Simulation summary

With r2SCAN, we obtain for BaCu3Al2 (Cmcm, No. 63) a G of 36 GPa and a modulus of elasticity of 92 GPa. With r2SCAN, we obtain for Sr3CuNb2O9 (C2/m, No. 12) a G of 68 GPa and a modulus of elasticity of 177 GPa. With r2SCAN, we obtain for HoRuB4 (Pbam, No. 55) a G of 193 GPa, a modulus of elasticity of 455 GPa, a ν of 0.18, a ρ of 8.54 g cm⁻³, an incompressibility K of 236 GPa and a universal anisotropy index A^U of 0.06. Calculations on C6H15ClN2S (P-1, No. 2) with r2SCAN+rVV10 yield a G of 4.4 GPa, a modulus of elasticity of 11.8 GPa, a ν of 0.36, a ρ of 1.33 g cm⁻³, an incompressibility K of 13.1 GPa and a universal anisotropy index A^U of 8.1. With r2SCAN+rVV10, we obtain for LiMgPtSb (F-43m, No. 216) a G of 36 GPa and a modulus of elasticity of 96 GPa. With r2SCAN+rVV10, we obtain for Ba4P2O (I4/mmm, No. 139) a G of 24.1 GPa, a modulus of elasticity of 61.7 GPa, a ν of 0.28, a ρ of 4.75 g cm⁻³, an incompressibility K of 46.6 GPa and a universal anisotropy index A^U of 0.48. Calculations on LaRhAs (P63/mmc, No. 194) with r2SCAN yield a G of 27.1 GPa, a modulus of elasticity of 75.0 GPa, a ν of 0.39, a ρ of 7.96 g cm⁻³, an incompressibility K of 105 GPa and a universal anisotropy index A^U of 1.1. Calculations on Ni21Ga2B6 (Fm-3m, No. 225) with r2SCAN yield a G of 91.5 GPa, a modulus of elasticity of 244 GPa, a ν of 0.33, a ρ of 8.55 g cm⁻³, an incompressibility K of 241 GPa and a universal anisotropy index A^U of 0.02.